Formula & Space group & System & Functional & Remark & Result \\
\hline
Ga1 Te1 & #160 & isolated sheet, 2-layer slab & PET-MAD-S 1.6+D3(BJ) (machine-learned potential) & - & cleavage energy 0.3 J/m2 \\
Hg2 O12 Sr2 U3 & #164 & - & DFT-HSE06 & - & computed band gap E$_g$ 2.7 eV \\
Ca1 Lu1 Pt1 Rh1 & #216 & - & DFT-r2SCAN & - & atomic volume 19 Å^3/atom \\
Ag1 F1 Sr1 Te1 & #129 & - & DFT-PBEsol & - & atomic volume 22 Å^3/atom \\
Bi1 I2 Sb1 Se2 & #11 & - & r2SCAN+rVV10 & - & lowest Γ-point optical vibrational wavenumber 23 cm^-1; highest zone-centre phonon wavenumber with the longitudinal-optical (LO) correction 219 cm^-1; mean polar phonon frequency 36 cm^-1 \\
F6 Ni1 V1 & #148 & - & r2SCAN+U & - & largest site-resolved magnetic moment 1.75 μ_B; magnetization 0.00 T; energy advantage of parallel spin alignment over the best alternative arrangement -8 meV per magnetic atom \\
Be1 N4 W1 Zn2 & #7 & - & DFT-HSE06 & - & computed band gap E$_g$ 4.0 eV \\
Br1 La3 Te4 & #62 & - & DFT-r2SCAN & - & E$_f$ -1.9 eV/atom \\
Hf2 Sb1 & #139 & - & r2SCAN+rVV10 & - & net magnetization 0.1 μB per atom \\
S4 Sb1 Tl3 & #2 & - & DFT-HSE06 & - & computed band gap E$_g$ 2.0 eV \\
Ga1 Nb6 Pb1 & #200 & - & DFT-r2SCAN & - & atomic volume 18 Å^3/atom \\
Cl4 Hg3 Rb2 & #139 & - & DFT-r2SCAN & - & E$_f$ -1.2 eV/atom \\
PbIBr & I4/m & - & r2SCAN+rVV10 & - & net magnetization 0.0 μB per atom \\
Cl4 Cs1 K3 & #221 & - & DFT-PBEsol & doubtful & directionally averaged hole effective mass (harmonic mean) 1.187 m0 \\
TiRh5Ir4 & C2/m & - & DFT-r2SCAN & - & atomic volume 14 Å^3/atom \\
Cs2CaSn4 & Cmcm & - & DFT-PBE & - & net magnetization 0.0 μB per atom \\